Computed values

We ran r2SCAN+rVV10 on cubic Rh₃La₄ (I-43d) and found that its net magnetic moment per formula unit is 0.00 μB.
When hexagonal Fe₂P is calculated with PBE+D3, the net magnetic moment per formula unit is 2.86 μB.
We ran r²SCAN on Y4Mg5 (I4/mmm) and found that its net magnetic moment per formula unit is 0.96 μB.
We ran r²SCAN on orthorhombic Pr₂SiO₄Te (Pbcm) (remark: 4f moments left out) and found that its net magnetic moment per formula unit is 0.00 μB.
When tetragonal Ni₃Cr (I4/mmm) is calculated with PBEsol, the net magnetic moment per formula unit is 0.00 μB.
When monoclinic IrCuBa₃O₆ (C2/c) is calculated with r²SCAN, the net magnetic moment per formula unit is 0.00 μB.
We ran r²SCAN on orthorhombic IrNiCa (Imma) and found that its net magnetic moment per formula unit is 0.21 μB.
When monoclinic ZnYF₅ (C2/c) is calculated with PBE0, the net magnetic moment per formula unit is 0.00 μB.
When fluorite-type CrO2 (Fm-3m) is calculated with GAM (remark: another spin order may be lower), the net magnetic moment per formula unit is 2.00 μB.
When tetragonal Nb₅Sr₂O₉ (P4/mmm) is calculated with r²SCAN, the net magnetic moment per formula unit is 0.00 μB.
We ran r²SCAN on chalcopyrite CdSnAs2 (I-42d) and found that its net magnetic moment per formula unit is 0.00 μB.
We ran r2SCAN+D4 on tetragonal GaPCl₈ (P-4m2) and found that its net magnetic moment per formula unit is 0.00 μB.
When RbBaTaS4 (Pnma) is calculated with r²SCAN, the net magnetic moment per formula unit is 0.00 μB.
We ran r2SCAN+U+rVV10 on monoclinic Mo₂W₃O₁₅ (P2₁/m) and found that its net magnetic moment per formula unit is 0.00 μB.
We ran LDA on monoclinic wolframite-type WCuO₄ (P2/c) (remark: not the ground state) and found that its net magnetic moment per formula unit is 0.77 μB.
We ran r²SCAN on tetragonal Ir₅NiP (P4/mmm) and found that its net magnetic moment per formula unit is 0.00 μB.
We ran r²SCAN on double perovskite RuYbSr₂O₆ and found that its net magnetic moment per formula unit is 0.00 μB.
We ran r²SCAN on hexagonal In₂SrAs₂ (P6₃/mmc) and found that its net magnetic moment per formula unit is 0.00 μB.
We ran r2SCAN+U+rVV10 on Yb2Cu3(TeO3)4Cl4 (P-1) and found that its net magnetic moment per formula unit is 0.00 μB.
We ran HSEsol on cotunnite (PbCl2) (Pnma) and found that its net magnetic moment per formula unit is 0.00 μB.
We ran r²SCAN on orthorhombic Ir₂FeCr (Pmm2) and found that its net magnetic moment per formula unit is 0.00 μB.
When tetragonal LiB₄ (I-42m) is calculated with r²SCAN, the net magnetic moment per formula unit is 0.00 μB.
We ran r2SCAN+rVV10 on MgZn8As2Se6 (Imm2) and found that its net magnetic moment per formula unit is 0.00 μB.
When hexagonal Zr₂Sc₃Sb₃ (P6₃/mcm) is calculated with r²SCAN, the net magnetic moment per formula unit is 0.00 μB.
When rhombohedral AuZn₂TlO₄ (R-3m) is calculated with r²SCAN, the net magnetic moment per formula unit is 0.00 μB.
We ran r²SCAN on Sc3Pd4Sn (Im-3m) and found that its net magnetic moment per formula unit is 0.00 μB.
When Rb2PuCl6 (P-3m1) is calculated with HLE17 (remark: another spin order may be lower), the net magnetic moment per formula unit is 4.00 μB.
We ran r²SCAN on monoclinic ZnCr₂Ge (P2₁/m) and found that its net magnetic moment per formula unit is 0.00 μB.
When monoclinic Co₄Ti₂Zr₃ (C2/m) is calculated with r²SCAN, the net magnetic moment per formula unit is 0.00 μB.
When monoclinic PtPS (P2₁/c) is calculated with HSEsol, the net magnetic moment per formula unit is 0.00 μB.
When rhombohedral V₂F₉ (R-3) is calculated with r2SCAN+U (remark: the magnetic order is undecided), the net magnetic moment per formula unit is 1.00 μB.
We ran r²SCAN on tetragonal Ir₅V (P4/mmm) and found that its net magnetic moment per formula unit is 0.00 μB.